Computed values

TiAuAl [I4mm, #107] was studied in PBEsol+DMFT, where its electronic heat capacity coefficient γ equals 4.533 mJ/(mol K²).
WMoAuAl5 [Pmm2, #25] was studied in PBEsol+DMFT, where its electronic heat capacity coefficient γ equals 2.200 mJ/(mol K²).
Within PBEsol+DMFT, Ir2Co2NiAl5 [C2/m, #12] is found to have an electronic heat capacity coefficient γ of 25.45 mJ/(mol K²).
Within PBEsol+DMFT, HfNi2Si2 [I4/mmm, #139] (under uniaxial strain of -1% in the [001] direction) is found to have an electronic heat capacity coefficient γ of 5.645 mJ/(mol K²).
HfZrTiVS8 [P2/m, #10] was studied in PBEsol+DMFT, where its electronic heat capacity coefficient γ equals 32.16 mJ/(mol K²).
L12 TiIr3 [Pm-3m] was studied in PBEsol+DMFT, where its electronic heat capacity coefficient γ equals 6.228 mJ/(mol K²).
Within PBEsol+DMFT, a (100)-oriented SmNi2Si2 surface [I4/mmm, #139] (4.0 Å thin film) is found to have an electronic heat capacity coefficient γ of 14.315 mJ/(mol K²).
Within PBEsol+DMFT, VSn2Se6 [C2/m, #12] (under uniaxial strain of +1% in the [010] direction) is found to have an electronic heat capacity coefficient γ of 32.769 mJ/(mol K²).
Ni8Cd [I4/mmm, #139] was studied in PBEsol+DMFT, where its electronic heat capacity coefficient γ equals 147.06 mJ/(mol K²).
Within PBEsol+DMFT, TaNi6Ga [P4/mmm, #123] is found to have an electronic heat capacity coefficient γ of 3.784 mJ/(mol K²).
A (10-10) film of MgLaPd2Ge2 (about 8 Å thick (on the ordered crystal's own axes), with Ni for the outermost Pd) was studied in PBEsol+DMFT, where its electronic heat capacity coefficient γ equals 9.264 mJ/(mol K²).
WMoC [P-3m1, #164] was studied in PBEsol+DMFT, where its electronic heat capacity coefficient γ equals 3.549 mJ/(mol K²).
Within PBEsol+DMFT, ZrMoSi2 [Pmm2, #25] (remark: doubtful: differences from other cells or methods may come from unequal k-meshes, smearings or other settings) is found to have an electronic heat capacity coefficient γ of 4.360 mJ/(mol K²).
Within PBEsol+DMFT, MnRu5 [Amm2, #38] is found to have an electronic heat capacity coefficient γ of 16.320 mJ/(mol K²).
Within PBEsol+DMFT, ScV2B6 [P6/mmm] (P6/mmm order with 50% unlike pairs) is found to have an electronic heat capacity coefficient γ of 8.100 mJ/(mol K²).
Within PBEsol+DMFT, Co5Al [P-62m, #189] (under biaxial strain of -2% in the (0001) plane) is found to have an electronic heat capacity coefficient γ of 61.86 mJ/(mol K²).
Y3NiIn5 [P-62m, #189] was studied in PBEsol+DMFT, where its electronic heat capacity coefficient γ equals 7.848 mJ/(mol K²).
Within PBEsol+DMFT, LaCo2SiN [Cmcm, #63] is found to have an electronic heat capacity coefficient γ of 19.185 mJ/(mol K²).
Within PBEsol+DMFT, Fe4CoNi3B4 [Amm2] is found to have an electronic heat capacity coefficient γ of 155.4 mJ/(mol K²).
L12 TiCo3 [Pm-3m] (-0.75% uniaxial strain along [111]) was studied in PBEsol+DMFT, where its electronic heat capacity coefficient γ equals 21.360 mJ/(mol K²).
Ti2C [P-31m, #162] (in the unit cell of W2C) was studied in PBEsol+DMFT, where its electronic heat capacity coefficient γ equals 13.080 mJ/(mol K²).
Within PBEsol+DMFT, Zr2TiAu [P4/mmm] is found to have an electronic heat capacity coefficient γ of 9.792 mJ/(mol K²).
Mn2B [I4/mcm] was studied in PBEsol+DMFT, where its electronic heat capacity coefficient γ equals 7.443 mJ/(mol K²). Experimentally, Mn2B (phase not stated) has a Sommerfeld coefficient of 13.761 mJ/(mol K²).
CaLaIrNi [Amm2] was studied in PBEsol+DMFT, where its electronic heat capacity coefficient γ equals 4.832 mJ/(mol K²).
Ti2Co3Al [Cmmm, #65] was studied in PBEsol+DMFT, where its electronic heat capacity coefficient γ equals 28.260 mJ/(mol K²).
Within PBEsol+DMFT, ZrTiSi [I4/mmm] is found to have an electronic heat capacity coefficient γ of 8.313 mJ/(mol K²).
Within PBEsol+DMFT, ZrRuAl [Cmcm] is found to have an electronic heat capacity coefficient γ of 4.425 mJ/(mol K²).
Co2Ni2GeSi [P4mm, #99] was studied in PBEsol+DMFT, where its electronic heat capacity coefficient γ equals 25.998 mJ/(mol K²).
Within PBEsol+DMFT, CrRh2 [C2/m, #12] is found to have an electronic heat capacity coefficient γ of 14.649 mJ/(mol K²).
Within PBEsol+DMFT, Ni3PtAu4 [R-3m, #166] is found to have an electronic heat capacity coefficient γ of 74.320 mJ/(mol K²).
NbSi [Cmcm, #63] was studied in PBEsol+DMFT, where its electronic heat capacity coefficient γ equals 2.976 mJ/(mol K²).
Within PBEsol+DMFT, Fe2Mn [C2/m, #12] (uniaxially strained by +3% along [010], zero transverse strain) is found to have an electronic heat capacity coefficient γ of 29.493 mJ/(mol K²).